compound & space group & system & functional & remark & energy of formation [eV per atom] \\
\hline
PtIr$_{2}$Rh$_{8}$ & C2/m & - & r2SCAN & - & -0.03 \\
PtBaCl$_{4}$ & I$\bar{4}$m2 & - & r2SCAN+rVV10 & - & -1.75 \\
NaPu(CO3)2 & Pmc21 & - & r2SCAN & - & -2.19 \\
ZrNi5Al2 & I4/mmm & - & r2SCAN & - & -0.53 \\
Rb2KAu3Bi2 & R-3m & - & LDA & doubtful: it includes the strain energy of another functional's geometry & -0.31 \\
K3TlNbO3F3 & P4mm & - & r2SCAN+rVV10 & - & -2.69 \\
arsenic pentafluoride & P6$_{3}$/mmc & - & rev-vdW-DF2 & - & -2.08 \\
ordered Zr$_{0.5}$Ti$_{0.5}$Zn & P4/mmm & - & r2SCAN & - & -0.27 \\
In$_{2}$ZnS$_{2}$Se$_{2}$ & P1 & - & PET-OMat-S+D3(BJ) (machine-learned potential) & - & -0.64 \\
SnZrTiS$_{6}$ & R$\bar{3}$ & R$\bar{3}$ ordering, 100% unlike pairs & LDA & doubtful: it includes the strain energy of another functional's geometry & -1.13 \\
CsH$_{4}$I$_{3}$ & C2/m & - & r2SCAN+rVV10 & - & -0.45 \\
AlTaB$_{4}$ & P6/mmm & - & MS-PBEl & - & -0.35 \\
MgHg$_{2}$STe$_{2}$ & I$\bar{4}$m2 & - & LDA & - & -0.39 \\
CuAgF$_{4}$ & C2/c & - & r2SCAN & - & -1.51 \\
LiTe$_{2}$S & Cm & - & HSE06 & - & -0.29 \\
BaGa2Bi2 & I4/mmm & - & r2SCAN+rVV10 & - & -0.43 \\
SnLiRbO$_{2}$ & C2/m & - & r2SCAN+rVV10 & - & -1.69 \\
CdB$_{2}$SiO$_{6}$ & R$\bar{3}$ & - & RPA@r2SCAN & - & -2.48 \\
Rh$_{3}$ZrY$_{2}$ & P$\bar{3}$m1 & - & r2SCAN & - & -0.85 \\
tin monophosphide & R$\bar{3}$m & - & r2SCAN & - & 0.02 \\
RuFeP & Pnma & - & r2SCAN & - & -0.39 \\
MgW$_{x}$Mo$_{1-x}$O$_{4}$ (x = 0.75) & P2/c & configurationally random alloy & r2SCAN & - & -2.61 \\
Cr$_{3}$N$_{2}$ & C2/m & - & r2SCAN & - & -0.42 \\
marcasite chromium diantimonide & - & - & PBE & - & 0.06 \\